According to PET-OMat-S (machine-learned potential), CdCo3O4 [Pm-3m, no. 221] (remark: not the ground state) has a unit cell volume (8 atoms) of 88.40 Å³.
According to PET-OMat-S (machine-learned potential), Fe2Ni [Cmcm] has a unit-cell volume (12 atoms) of 137.4 Å³.
According to DFT (r2SCAN), Zr2ZnN [P6_3/mmc, no. 194] has a cell volume (Z = 2) of 130.3 Å³.
According to DFT-PBE, YTe3 [P21/m] has a unit-cell volume of 279.3 Å³, a number of atoms in the cell of 8 and a volume per atom of 34.91 Å³.
According to DFT (r2SCAN), ZrNbGa2Sb2 [P4mm] has a cell volume V of 122.9 Å³ and a number of formula units Z of 1.
At the DFT (r2SCAN) level, BeAs2O6 [P4_2/mnm, no. 136] shows a unit cell volume (Z = 2) of 153.2 Å³.
According to r²SCAN+U, Li4MnAlO6 [C2, no. 5] has a cell volume (24 atoms) of 194.9 Å³.
According to MS-B86bl, Al3As2Se [P-3m1] has a unit-cell volume (6 atoms) of 113.0 Å³.